| crystal | symmetry | method | unit-cell volume [Å³] | number of formula units Z |
|---|---|---|---|---|
| ZnRh2Se4 | C2/m | SevenNet-l3i5 (machine-learned potential) | 279.7 | 2 |